Computed values

- MgLa2SiO6 (I4/m): PBEsol lowest optical phonon at the zone centre (negative if imaginary) -37.34 cm⁻¹, mean electronic relative permittivity 4.754, long-wavelength refractive index (mean over directions) 2.180, birefringence (extraordinary less ordinary index) 0.039
- TaMnIrNi (Pmmm), on the lattice of VMnIrNi: PBEsol lowest optical phonon at the zone centre (negative if imaginary) 150.2 cm⁻¹
- tetragonal BiTaO<sub>4</sub> (bismuth tantalate) (I4<sub>1</sub>/a, tetragonal): PBEsol lowest optical phonon at the zone centre (negative if imaginary) 50.38 cm⁻¹
- tetragonal titanium platinum phosphide TiPt<sub>5</sub>P (P4/mmm, tetragonal), [110], [001] shear strain component = +1.5%: PBEsol lowest optical phonon at the zone centre (negative if imaginary) 72.44 cm⁻¹